Calculations on CoAu6In2 in C2/m with DFT (PBEsol) yield a unit cell volume of 309.0 Å³ and a number of atoms in the cell of 18. With MACE-MPA-0 (machine-learned potential), we obtain for calcium iridium oxide (CaIr<sub>2</sub>O<sub>6</sub>) in P-31m, No. 162 a volume of the conventional unit cell of 122.1 Å³, a number of atoms in the cell of 9 and a volume per atom of 13.57 Å³. With DFT (PBE), we obtain for the Ta-W-Os compound TaWOs<sub>6</sub> in P6<sub>3</sub>/mmc, No. 194 a cell volume V (Z = 2) of 238.9 Å³. With PBE+U, we obtain for barium strontium manganese fluoride (Ba<sub>2</sub>Sr<sub>2</sub>Mn<sub>3</sub>F<sub>14</sub>) in P-62m, No. 189 a unit cell volume (21 atoms) of 326.1 Å³. Calculations on rhenium ditelluride in P-1, No. 2 with r2SCAN+rVV10 yield a cell volume V of 313.2 Å³ and a number of atoms in the cell of 12. Calculations on the Hf-Zr-W-Ag compound Hf<sub>3</sub>ZrW<sub>4</sub>Ag<sub>4</sub> in I4mm, No. 107 with r2SCAN meta-GGA yield a unit cell volume of 431.2 Å³ and a number of formula units Z of 2. With mBEEF, we obtain for potassium tin antimonide (KSnSb) in R3m, No. 160 a cell volume (hexagonal axes) of 336.0 Å³ and a number of atoms in the cell of 9. With r2SCAN+rVV10, we obtain for CaBr2 in Pbcn a unit-cell volume (Z = 4) of 384.4 Å³. Calculations on FeTa2O6 in P42/mnm with DFT (PBEsol) yield a unit cell volume of 206.0 Å³, a number of atoms in the cell of 18 and a volume per atom of 11.44 Å³. Calculations on cubic BAs in F-43m with r2SCAN meta-GGA yield a cell volume V of 109.6 Å³ and a number of atoms in the cell of 8. With r2SCAN meta-GGA, we obtain for PbThV2O8 in I-4m2 a unit cell volume of 361.0 Å³, a number of atoms in the cell of 24 and a volume per atom of 15.04 Å³. With rev-vdW-DF2, we obtain for 4H-SnS2 in P63mc a volume of the conventional unit cell (Z = 2) of 138.4 Å³. With r2SCAN meta-GGA, we obtain for mercury zinc sulfide (HgZn<sub>2</sub>S<sub>3</sub>) in Fdd2, No. 43 a unit cell volume of 2060 Å³ and a number of formula units Z of 16. Calculations on GeMoSi2Te3O2F16 in C2 with r2SCAN+D4 yield a volume of the conventional unit cell (Z = 4) of 1482 Å³. With SevenNet-l3i5 (machine-learned potential), we obtain for wurtzite zinc telluride in P6<sub>3</sub>mc, No. 186 a unit cell volume of 118.7 Å³ and a number of formula units Z of 2. With HSE06 hybrid DFT, we obtain for PtSe in P42/mbc a cell volume V of 947.0 Å³, a number of atoms in the cell of 48 and a volume per atom of 19.73 Å³. With r2SCAN meta-GGA, we obtain for ZnGeTeO<sub>6</sub> in P4<sub>2</sub>nm, No. 102 a unit-cell volume (18 atoms) of 187.2 Å³ and a volume per atom of 10.40 Å³. Calculations on Ti<sub>3</sub>HfB<sub>4</sub>C<sub>2</sub> in R3m, No. 160 with r2SCAN meta-GGA yield a unit cell volume (hexagonal axes, 30 atoms) of 288.9 Å³. With r2SCAN meta-GGA, we obtain for Hf6Ir7Al16 in Fm-3m a volume of the conventional unit cell of 1832 Å³ and a number of atoms in the cell of 116. Calculations on ordered Zr<sub>0.75</sub>Hf<sub>0.25</sub>O<sub>2</sub> in P4/mmm, No. 123 with r2SCAN meta-GGA yield a cell volume V (12 atoms) of 131.2 Å³. Calculations on Au4Sb2O5 in Pnna with r2SCAN meta-GGA yield a conventional cell volume of 722.5 Å³ and a number of atoms in the cell of 44. With DFT (PBEsol), we obtain for fergusonite YNbO4 in C2/c a unit cell volume (24 atoms) of 289.6 Å³. Calculations on diantimony triselenide in P2<sub>1</sub>/m, No. 11 with PET-OMat-S (machine-learned potential) yield a volume of the conventional unit cell of 306.9 Å³ and a number of formula units Z of 2. With r2SCAN meta-GGA, we obtain for LaScO3 in R3c a cell volume (hexagonal axes, Z = 6) of 400.2 Å³.